Simulation summary

Formula  Space group  Method  Remark  Result
Ba2SmInTe5  Cmc21  r2SCAN+rVV10  -  conventional cell volume 1318 Å³; number of atoms in the cell 36
AgYAl4  No. 71  SevenNet-l3i5 (machine-learned potential)  doubtful: it relaxed to a cell whose proportions differ from the given one's by over 8%  conventional cell volume 239.7 Å³; number of formula units Z 2; volume per atom 19.98 Å³